Calculated properties

With r2SCAN, initial state alone, we obtain for Li6AlMoO7F (space group F-43m) (element: O) a site-averaged O 1s BE (initial-state approximation) of 527.94 eV and a span of 1s core-level energies over all oxygen sites without final-state effects of 3.78 eV.